Calculated properties

| formula | space group | functional | result |
|---|---|---|---|
| C12H11BrO2 | P21 | r2SCAN+rVV10 shifted to the HSE06 gap | long-wavelength limit of the optical refractive index n∞ 1.75; high-frequency dielectric constant 3.08; index of refraction at 589 nm 1.80; long-wavelength birefringence 0.158; 589 nm birefringence 0.186; Abbe number Vd 25 |
| monoclinic AgK2F4 | - | r2SCAN shifted to the HSE06 gap | long-wavelength limit of the optical refractive index n∞ 1.52; high-frequency dielectric constant 2.31; index of refraction at 589 nm 1.54; long-wavelength birefringence 0.122; 589 nm birefringence 0.142; Abbe number Vd 29 |
| C4H18Cl6Hg3N2O2S2 | P-1, No. 2 | r2SCAN+rVV10 shifted to the HSE06 gap | long-wavelength limit of the optical refractive index n∞ 1.87; high-frequency dielectric constant 3.50; index of refraction at 589 nm 1.92; long-wavelength birefringence 0.118; 589 nm birefringence 0.133; Abbe number Vd 27 |
| PtSeS | P3m1, No. 156 | r2SCAN+rVV10 shifted to the HSE06 gap | long-wavelength limit of the optical refractive index n∞ 4.17; high-frequency dielectric constant 17.4; index of refraction at 589 nm 5.34; long-wavelength birefringence 0.515; 589 nm birefringence 2.429; photon energy hν at the 1 per micron onset of direct absorption 1.17 eV |